DFT results

formula  space group  case  theory  remark  result
C10H14Cl4N4Zn  C2/c  -  r2SCAN+rVV10  -  mean Bader charge (Zn) 1.16 e; mean Bader charge (C) 0.31 e; mean Bader charge (N) -1.33 e; mean Bader charge (H) 0.27 e; mean Bader charge (Cl) -0.70 e
geikielite (MgTiO3)  -  O interstitial  r2SCAN with HSE06 band edges  further charges may be stable  transition level above valence band (0/-2) 3.49 eV; transition level below conduction band (0/-2) 1.82 eV